When hcp Ru is calculated with MS-PBEl, the near-Fermi-level density of states (DOS, window half-width ≈ 0.2 eV) is 0.750 states/eV per atom and the average band velocity magnitude at EF is 7.081 10⁵ m/s.
When La2Rh4GaSb3 in P-4m2, No. 115 is calculated with r²SCAN (remark: metallic, and in good metals electrons carry most of the heat), the Pugh ratio (K/G) is 3.41, the longitudinal speed of sound is 4.42 km s⁻¹, the transverse speed of sound is 2.03 km s⁻¹, the vm is 2.29 km s⁻¹, the Debye temperature (ΘD) is 247 K and the amorphous limit of the lattice thermal conductivity is 0.62 W m⁻¹ K⁻¹.
When Hg2SiGePAs3 in P1, No. 1 is calculated with PET-OMat-S (machine-learned potential), the volume is 25 Å3/atom.
We ran PET-OMat-S (machine-learned potential) on InGa6P5As2 in R3m, No. 160 and found that its lowest q = 0 optical phonon frequency ν_opt (minus sign if imaginary) is 33.10 1/cm.